Calculated properties

anisotropic Eliashberg theory in r2SCAN gives NiP₂ (#58) a T_c (anisotropic Eliashberg, r2SCAN) of 0.0 K.